Pt3Au7 [Amm2, #38]
functional: GGA-PBEsol
unit cell volume (Z = 2): 326.9 Å³

MgCd5La8Ge2 [I4/mmm, #139]
functional: GGA-PBEsol
volume of the unit cell: 894.6 Å³
number of formula units Z: 2
volume per atom: 27.96 Å³

FeTe2 [Pa-3, #205]
functional: r²SCAN
cell volume (12 atoms): 296.8 Å³
volume per atom: 24.73 Å³

PdPtSb [P4/nmm, #129]
functional: r²SCAN
unit cell volume (6 atoms): 109.3 Å³
volume per atom: 18.22 Å³